formula; space group; theory; remark; r33 (electronic contribution) [pm/V]; r13 (electronic contribution) [pm/V]; r42 (electronic contribution) [pm/V]; r23 (electronic contribution) [pm/V]; r51 (electronic contribution) [pm/V]
Mg2PN3; Cmc2_1, no. 36; r²SCAN; signs depend on the cell's orientation; 0.06; -0.23; -0.33; -0.34; -0.23